Calculated properties

rhombohedral magnesium aluminum selenide (MgAl2Se4) (space group R-3m) by r2SCAN+D3(BJ) => frequency of the lowest Γ-point optical mode (negative values denote imaginary frequencies) 42.14 cm^-1, lattice thermal conductivity at room temperature, averaged over x, y and z 11.64 W/(m K), κ_lat ⊥ c at room temperature 16.78 W/(m K), κ_ph ∥ c at room temperature 1.368 W/(m K), average lattice thermal conductivity of the isotopically pure crystal at room temperature 12.46 W/(m K)
Sr2Sb2O2S3 (space group C2/m), +2.4% biaxial strain in the (001) plane by r2SCAN meta-GGA => frequency of the lowest Γ-point optical mode (negative values denote imaginary frequencies) -103.9 cm^-1, one-third of the trace of the high-frequency dielectric tensor 7.778, directionally averaged long-wavelength refractive index 2.789
orthorhombic Sc4As3S (space group Cmmm), +2% biaxial strain parallel to (001), zero out-of-plane strain by PET-MAD-S 1.6 (machine-learned potential) => frequency of the lowest Γ-point optical mode (negative values denote imaginary frequencies) 99.59 cm^-1
trigonal Zn2Cd4SeTe5 (space group P3m1) by HSE06 hybrid DFT => frequency of the lowest Γ-point optical mode (negative values denote imaginary frequencies) 21.51 cm^-1
hexagonal HfSi2 (hafnium disilicide) (space group P6222), constrained to the VSi2 lattice by MACE-MPA-0 (machine-learned potential) => frequency of the lowest Γ-point optical mode (negative values denote imaginary frequencies) 69.77 cm^-1
monoclinic Ca2P2O7 (calcium diphosphate) (space group C2/m) by r2SCAN+D3(BJ) => frequency of the lowest Γ-point optical mode (negative values denote imaginary frequencies) 89.49 cm^-1, one-third of the trace of the high-frequency dielectric tensor 2.647, directionally averaged long-wavelength refractive index 1.627 [expt.: Ca2P2O7 (phase not stated): refractive index = 1.585 (at 589 nm)]
orthorhombic GaTaO4 (gallium tantalate) (space group Cmmm) by HSE06 hybrid DFT => frequency of the lowest Γ-point optical mode (negative values denote imaginary frequencies) 94.52 cm^-1
orthorhombic CdZn3Se3Te (space group Pmm2), under uniaxial strain of -1.2% in the [010] direction by HSE06 hybrid DFT => frequency of the lowest Γ-point optical mode (negative values denote imaginary frequencies) 46.93 cm^-1
tetragonal VO (vanadium monoxide) (space group P4/nmm), sheared by +1.5% between the [100] and [001] axes by DFT (PBEsol) => frequency of the lowest Γ-point optical mode (negative values denote imaginary frequencies) 176.1 cm^-1
trigonal In-Al compound InAl2 (space group P-3m1), (0001) in-plane biaxial strain of -3% by DFT (PBEsol) => frequency of the lowest Γ-point optical mode (negative values denote imaginary frequencies) 35.72 cm^-1
monoclinic cesium vanadium bromide (CsVBr6) (space group C2/m) by rev-vdW-DF2 => frequency of the lowest Γ-point optical mode (negative values denote imaginary frequencies) 27.49 cm^-1
CaLa2Te3 (space group P-3m1), +1.8% shear strain between [0001] and [1-100] by HSE06 hybrid DFT => frequency of the lowest Γ-point optical mode (negative values denote imaginary frequencies) 70.01 cm^-1
triclinic Cs2Ta2TeSSe4 (space group P1) by DFT (PBEsol) => frequency of the lowest Γ-point optical mode (negative values denote imaginary frequencies) 21.94 cm^-1
TiNiIn (space group P63/mmc) by DFT (PBEsol) => frequency of the lowest Γ-point optical mode (negative values denote imaginary frequencies) 68.50 cm^-1, phonon contribution to the basal-plane electrical resistivity at room temperature 85.69 μΩ·cm, phonon-induced electrical resistivity in the c direction at room temperature 24.50 μΩ·cm, electron-phonon coupling strength λ 0.793, 300 K electron mean free path 2.801 nm
trigonal indium aluminum arsenide (In5AlAs6) (space group P3m1), -2.25% strain along [1-100], no Poisson relaxation by r2SCAN meta-GGA => frequency of the lowest Γ-point optical mode (negative values denote imaginary frequencies) 28.77 cm^-1
trigonal In4Al2AsSb5 (space group P3m1), (0001) in-plane biaxial strain of +2% by DFT (PBEsol) => frequency of the lowest Γ-point optical mode (negative values denote imaginary frequencies) 24.33 cm^-1